- tetragonal scheelite BiVO₄: DFT-PBEsol cell volume V (Z = 4) 302.3 Å³, volume per atom 12.60 Å³
- KN₃ [P4/mmm]: DFT-r2SCAN cell volume V (4 atoms) 68.54 Å³
- AgInTeSe [I2₁2₁2₁]: r2SCAN+rVV10 cell volume V (16 atoms) 487.8 Å³
- CaTi₃SiN₂ [P4/nmm]: DFT-r2SCAN cell volume V (Z = 2) 205.8 Å³